Sr<sub>2</sub>ZnO<sub>3</sub> in C2/c, No. 15
functional: HSE06
calculated band gap: 4.17 eV

Li<sub>6</sub>MgIn<sub>2</sub> in Pnnm, No. 58
functional: r²SCAN
calculated band gap: 0.00 eV

In<sub>2</sub>Nb<sub>3</sub>F<sub>9</sub> in C2/m, No. 12
functional: HSE06
calculated band gap: 2.04 eV

Mg<sub>3</sub>Cd<sub>2</sub>HgS<sub>6</sub> in P3m1, No. 156
functional: HSE06
calculated band gap: 2.07 eV